Crystal  Space group  Functional  Cell volume (Z = 1) [Å³]
HfMoTa2Si4  Pmmm  PBEsol  123.8